Calculated properties

* Ge4SSeTe2 (No. 6): r2SCAN+rVV10 cell volume 199.5 Å³, number of formula units Z 1, volume per atom 24.94 Å³
* 2H-TaLiS2: DFT-r2SCAN cell volume (Z = 2) 125.4 Å³
* GeSi2O6 (No. 121): DFT-r2SCAN cell volume 683.6 Å³, number of atoms in the cell 36
* RhCo2Al3 (P4/mmm): MACE-MPA-0 (machine-learned potential) cell volume 73.52 Å³, number of atoms in the cell 6
* TaAg2AsO6 (No. 2): DFT-r2SCAN cell volume 289.0 Å³, number of formula units Z 2, volume per atom 14.45 Å³
* Ni3FeLi2O8 (No. 166): DFT-PBEsol (remark: doubtful) cell volume (hexagonal axes, 42 atoms) 381.9 Å³
* lutetium pyrosilicate (No. 227): DFT-r2SCAN cell volume 860.4 Å³, number of formula units Z 8
* Y2GaS (Cmcm): DFT-r2SCAN cell volume 359.7 Å³, number of atoms in the cell 16